r2SCAN predicts that Ga2Ag3Mg2 (C2/m) has an unscreened plasma energy of the conduction electrons of 5.78 eV, a minimum Drude plasma frequency over polarization directions of 4.17 eV, a lowest plasmon excitation energy of 10.87 eV, a plasmonic figure of merit −ε′/ε″ at 633 nm of 0.19, an opaque-surface solar absorptance α_sol of 33 % and a T_lum (film thickness 10 nm) of 19 %.